DFT results

Q: What does r2SCAN+U give for AuCrF$_6$ (space group R-3)?
A: The distance between the nearest chromium and fluorine atoms is 1.89 Å and the distance between the nearest gold and fluorine atoms is 2.14 Å.

Task: estimate the r2SCAN with HSE06 band edges result for the point defect V$_\text{Ge}$ in Ag$_2$BeGeS$_4$ (space group I-4) (remark: further charges may be stable).
Answer: (2-/4-) CTL above the VBM 2.41 eV and (2-/4-) CTL below the CBM 0.25 eV

Q: What does DFT-r2SCAN give for Hf4InPC2 (space group P-6m2)?
A: The volume per atom is 16.4 Å^3/atom.

Q: What does r2SCAN+rVV10 give for niobium(110) on calcium cyanamide (01-12) (remark: this method failed a lab check: work of separation)?
A: The work of separation (WoS) is 1.12 J m⁻².